r²SCAN gives orthorhombic SmRu2B2 in #70 a median phonon energy weighted by contribution to the resistivity at 77 K of 10 meV.
PBEsol + SOC predicts that Al<sub>4</sub>HfC<sub>4</sub> in P-3m1, #164 has a median phonon energy weighted by contribution to the resistivity at 77 K of 15 meV.
r²SCAN gives RuNb<sub>4</sub>Ta<sub>4</sub> in I4/mmm, #139 a median phonon energy weighted by contribution to the resistivity at 77 K of 15 meV.
r²SCAN predicts that YbMgGa4 in P-6m2 has a median phonon energy weighted by contribution to the resistivity at 77 K of 12 meV.
r²SCAN predicts that ScCu2 in I4/mmm has a median phonon energy weighted by contribution to the resistivity at 77 K of 13 meV.
r²SCAN predicts that Ru<sub>2</sub>LaGe<sub>2</sub> in I4/mmm, #139 has a median phonon energy weighted by contribution to the resistivity at 77 K of 12 meV.
r²SCAN gives SrPtAs in P63/mmc a median phonon energy weighted by contribution to the resistivity at 77 K of 8.5 meV.
r²SCAN predicts that MoRu7 in P-6m2 has a median phonon energy weighted by contribution to the resistivity at 77 K of 22 meV.